First-principles data

1. NiB2O4 in C2/c: DFT (PBE) magnetic moment 0.00 μB per formula unit
2. YSCl in Pmmn, no. 59: r2SCAN+rVV10 net magnetic moment 0.00 μB per formula unit
3. Ir24Ge2O3 in P-1, no. 2: DFT (r2SCAN) total spin moment 0.00 μB/formula unit
4. KNi4As3 in P4/mmm, no. 123: DFT (r2SCAN) total spin moment per formula unit 0.00 μB
5. Y6CoTe2 in P-62m, no. 189: DFT (PBE) total spin moment 0.00 μB per formula unit
6. RbSrBrCl2 in P4/mbm, no. 127: r2SCAN+rVV10 magnetic moment 0.00 μB/formula unit
7. C13H10CuN2O4 in P2_1, no. 4: r2SCAN+rVV10 total magnetic moment per formula unit 1.00 μB
8. Mn2BiSb in P6_3/mmc, no. 194: DFT (r2SCAN) net magnetic moment 8.05 μB per formula unit